Simulation summary

Within r²SCAN, Ba8Ag2Au3 (Cmmm, #65) is found to have an average partial charge on barium by Bader partitioning of 1.03 e, an average partial charge on silver by Bader partitioning of -1.60 e and an average partial charge on gold by Bader partitioning of -1.69 e.
Sc2CoAl4Si2 (I4/mmm, #139) was studied in r²SCAN, where its plasma frequency equals 3.02 eV, its root-mean-square Fermi velocity equals 4.96 ×10⁵ m/s, its resistivity–mean free path product (ρλ) equals 27.6 ×10⁻¹⁶ Ω m², its minimum plasma frequency equals 2.00 eV, its max. plasma freq. equals 3.42 eV and its figure of merit ρλ along the optimal transport axis equals 21.5 ×10⁻¹⁶ Ω m².
Within r²SCAN, YZrGa4 (Immm, #71) is found to have a worst-axis resistivity scaling figure of merit ρ0 × λ of 22.1 ×10⁻¹⁶ Ω m².
GaPTeS3 (P1, #1) was studied in r2SCAN+rVV10, where its E_f equals -0.37 eV per atom.
Within r2SCAN+rVV10, RbSr2PuBr8 (P2/m, #10) is found to have an energy above hull (E_hull) of 85 meV per atom, a crystal binding energy relative to isolated atoms of 3.82 eV per atom, a D_calc of 4.18 g cm⁻³ and an E_form (SOC) of -2.116 eV per atom.
La4SiAs2Se (P2/m, #10) was studied in r2SCAN+rVV10, where its 44 component of the elastic stiffness tensor in Voigt notation equals 54.9 GPa, its 55 component of the elastic stiffness tensor in Voigt notation equals 55.5 GPa, its 66 component of the elastic stiffness tensor in Voigt notation equals 41.6 GPa, its 15 component of the elastic stiffness tensor in Voigt notation equals -20.3 GPa, its 25 component of the elastic stiffness tensor in Voigt notation equals 20.0 GPa and its 35 component of the elastic stiffness tensor in Voigt notation equals -2.1 GPa.
Within PET-MAD-S 1.6 (machine-learned potential), a neutral W vacancy in W3Mo3RuIr (R3) (32-atom cell, from the pure elements) is found to have an E_form of 2.67 eV.
Hf4NbGa3 (I4/mmm) was studied in r²SCAN, where its cell volume per atom equals 18.4 Å3/atom.
AcF2I (P-3m1, #164) (-2.4% uniaxial strain along [1-100], other dimensions held) was studied in rVV10, where its strain energy per atom equals 4.990 meV per atom and its stress along the uniaxial loading direction (positive for tension) equals -2.821 GPa.
Within r²SCAN, LaCu2GeN (Cmcm, #63) is found to have a R at λ = 450 nm of 37 %, a R at λ = 550 nm of 30 %, a R at λ = 633 nm of 44 % and a R at λ = 650 nm of 45 %.
Within r2SCAN+U, CuMoF6 (I4/mmm) is found to have a magnitude of CQ(Mo) of 5.59 MHz and a highest pure quadrupole resonance frequency of molybdenum of 1.68 MHz.
Within r²SCAN, Pd5Pt2Cu5 (C2/m, #12) is found to have a Re εr at 633 nm wavelength of -11 and an Im(ε) at 633 nm of 20.
monoclinic V2O3 (start: r²SCAN) was studied in spin-polarised G0W0 from r2SCAN (with PBEsol+U's spin-orbit coupling added), where its splitting between majority- and minority-spin CBMs in r²SCAN-based G0W0 with spin-orbit interaction equals 0.00 eV and its energy of the lowest unoccupied d level above the conduction band minimum (G0W0 on r2SCAN, with SOC) equals 0.00 eV.
Within r2SCAN+rVV10, S4At2O15 (P1) is found to have an energy above hull (E_hull) of 0.0 meV per atom, a D_calc of 4.37 g cm⁻³ and an E_form (SOC) of -1.112 eV per atom.
Free holes in beta-BiTaO4 was studied in HSE06 with spin–orbit coupling, where its thermopower at 300 K for a doping level of 1e+18 cm⁻³ equals 593 μV/K, its thermopower at 300 K for a doping level of 1e+19 cm⁻³ equals 395 μV/K, its thermopower at 300 K for a doping level of 1e+20 cm⁻³ equals 201 μV/K and its thermopower at 300 K for a doping level of 1e+21 cm⁻³ equals 42 μV/K.
a (210)-oriented CrRuP surface (Pnma, #62) was studied in r²SCAN, where its surface energy per unit area equals 1.90 J m-2.
(NH4)2B12H12 (Fm-3, #202) was studied in r2SCAN+rVV10 shifted to the HSE06 gap, where its long-wavelength refractive index equals 1.69, its high-frequency relative permittivity equals 2.86, its real part of the complex refractive index at 589 nm equals 1.71, its Abbe number equals 42, its optical absorption edge at 1 μm⁻¹ (direct transitions only) equals 7.50 eV and its computed optical absorption onset relative to Eg equals 0.47 eV.
V6ZnAl (Amm2) was studied in r²SCAN, where its 44 component of the elastic stiffness tensor in Voigt notation equals 86.2 GPa, its 55 component of the elastic stiffness tensor in Voigt notation equals 49.6 GPa and its 66 component of the elastic stiffness tensor in Voigt notation equals 73.4 GPa.
Within r²SCAN, diffusion of tantalum-site chromium via tantalum vacancies in bcc Ta is found to have a migration barrier in all three dimensions of 1.14 eV, a peak energy of the highest guest-atom jump of 1.14 eV, an activation energy of the diffusion coefficient of 3.95 eV, a vacancy formation energy (Evf) of 3.05 eV and an impurity-vacancy binding energy (positive for attraction) of 0.24 eV.
LaCo4B4 (P42/n) was studied in r²SCAN, where its average partial charge on lanthanum by Bader partitioning equals 1.58 e, its average partial charge on cobalt by Bader partitioning equals 0.00 e and its average partial charge on boron by Bader partitioning equals -0.39 e.
Hf3S4Se2 (Cm, #8) was studied in r²SCAN (remark: doubtful: it includes the strain energy of another functional's geometry), where its E_f equals -1.73 eV per atom.
Lu2MgGe2 (P4/mbm) was studied in r²SCAN, where its number of electrons in occupied 5d states per Lu atom equals 2.4, its band center ε_5d − EF of occupied Lu states equals -2.52 eV, its number of electrons in occupied 4f states per Lu atom equals 14, its band center ε_4f − EF of occupied Lu states equals -5.14 eV, its number of electrons in occupied 4s states per Ge atom equals 1.3 and its band center ε_4s − EF of occupied Ge states equals -9.09 eV.
Within r2SCAN+U, Mg6NiCrO8 (P4/mmm, #123) is found to have an ab-plane hole mass of 8.2 m₀ and a mh* along c of 0.44 m₀.
Within r²SCAN, Li2NpPuF8 (I-4, #82) is found to have an E_f of -3.81 eV per atom.
Within r2SCAN with HSE06 band edges, an antimony-on-oxygen antisite (Sb_O) in Ca3SbBO3 (P6_3/mmc, #194) (remark: further charges may be stable) is found to have a zero-phonon line for hole capture in charge state -1 of 1.99 eV, a Franck–Condon shift for hole capture at charge -1 of 0.60 eV, a mean phonon energy of the q → q + 1 hole-capture transition with q = -1 of 40 meV, a S (Huang–Rhys, lower bound) for h⁺ capture at q = -1 of 15.3 and an emission peak energy for radiative hole capture in charge state -1 of 1.39 eV.
LiTlSnTe2 (C2/m, #12) was studied in r2SCAN+rVV10, where its computed VBM–CBM gap equals 0.62 eV.
TlAg2VCl6 (P1) was studied in HSE, where its computed VBM–CBM gap equals 2.19 eV.
Within r2SCAN+rVV10 with HSE06 band edges, a vacancy on the tellurium sublattice (V_Te) in Dy4Te3S4 (C2/m, #12) (site 4i at 0.37 0 0.63, in the growth that favours it most) (remark: further charges may be stable) is found to have a defect formation energy at mid-gap of 0.26 eV.
Within r²SCAN, Bi3O4Br (P4/mmm, #123) is found to have an E_onset (α = 10 μm⁻¹) of 3.450 eV, a reflectance R at λ = 589 nm of 20.22 %, a real part of the complex refractive index at 589 nm of 2.634, an Im(ñ) at 589 nm of 0.003, a real part of the complex refractive index at 193 nm of 2.435 and an Im(ñ) at 193 nm of 1.819.
Within HSE, NaGaTe2 (I-42d, #122) is found to have a computed VBM–CBM gap of 2.32 eV.
I-42d CuAlS2(101) on Fm-3m KBr(110), fit 2 was studied in r2SCAN+rVV10 with HSE06 band edges, where its valence band discontinuity ΔEv (positive if higher in CuAlS2) equals 2.06 eV and its conduction band discontinuity ΔEc (positive if higher in CuAlS2) equals -0.323 eV.
N-type conduction in GaRhS3 (Pnma, #62) was studied in r2SCAN with spin–orbit coupling, where its thermopower at 900 K for a doping level of 1e+18 cm⁻³ equals -814 μV/K, its thermopower at 900 K for a doping level of 1e+19 cm⁻³ equals -616 μV/K, its thermopower at 900 K for a doping level of 1e+20 cm⁻³ equals -418 μV/K and its thermopower at 900 K for a doping level of 1e+21 cm⁻³ equals -224 μV/K.